Calculated properties

According to r²SCAN+U, Bi2MnFeO6 (No. 1) has an elastic constant C44 of 66.3 GPa, an elastic constant C55 of 59.2 GPa, an elastic constant C66 of 54.9 GPa, an elastic constant C14 of -23.8 GPa, an elastic constant C15 of -4.7 GPa and an elastic constant C16 of 14.1 GPa.